DFT results

We ran r²SCAN+rVV10 on C₁₂H₁₀Cl₂N₂ (space group P1̄) and found that its energy above hull is 288 meV/atom, its cohesive energy is 4.99 eV/atom and its density is 1.64 g/cm³.
When Pa1 Pu3 Rb3 S8 (space group R3̄m) is calculated with r²SCAN+rVV10, the energy above hull is 9 meV/atom, the cohesive energy is 4.95 eV/atom, the density is 5.43 g/cm³ and the formation energy with spin-orbit coupling is -1.933 eV/atom.
We ran r²SCAN+rVV10 on C14H9N3O3 (space group P21) and found that its energy above hull is 372 meV/atom, its cohesive energy is 5.28 eV/atom and its density is 1.56 g/cm³.
When CsTlAg2I4 (space group I222) is calculated with r²SCAN+rVV10, the energy above hull is 75 meV/atom, the cohesive energy is 2.61 eV/atom, the density is 5.46 g/cm³ and the formation energy with spin-orbit coupling is -0.671 eV/atom.
When ZnSe (zinc selenide) is calculated with DFT (r2SCAN), the energy above hull is 0.0 meV/atom, the cohesive energy is 2.85 eV/atom and the density is 5.27 g/cm³. Experimentally, it has a cohesive energy of 124.5 kcal/mol and a density of 5.261 g/cm³ (zincblende).
We ran r²SCAN+rVV10 on FrCeS2 (space group R-3m) and found that its energy above hull is 0.0 meV/atom, its density is 5.49 g/cm³ and its formation energy with spin-orbit coupling is -2.085 eV/atom.
We ran r²SCAN+rVV10 on As1 Ba2 Ca2 O1 Sb1 (space group I4mm) and found that its energy above hull is 8 meV/atom, its cohesive energy is 4.46 eV/atom, its density is 4.75 g/cm³ and its formation energy with spin-orbit coupling is -1.952 eV/atom.
When Hg1 I6 In2 U1 (space group P1) is calculated with r²SCAN+U, the energy above hull is 79 meV/atom and the density is 5.24 g/cm³.
When Na2NiAlO4 (space group P2/m) is calculated with r²SCAN+U, the energy above hull is 25 meV/atom and the density is 4.22 g/cm³.
When C₁₈H₁₆O₄ (space group P1̄) is calculated with r²SCAN+rVV10, the energy above hull is 197 meV/atom, the cohesive energy is 5.14 eV/atom and the density is 1.41 g/cm³.
We ran r²SCAN+rVV10 on C₁₇H₁₁Cl₂N₃O (space group P1̄) and found that its energy above hull is 354 meV/atom, its cohesive energy is 5.21 eV/atom and its density is 1.53 g/cm³.
When C3H5N5O (space group P21/c) is calculated with r²SCAN+rVV10, the energy above hull is 77 meV/atom, the cohesive energy is 4.70 eV/atom and the density is 1.68 g/cm³.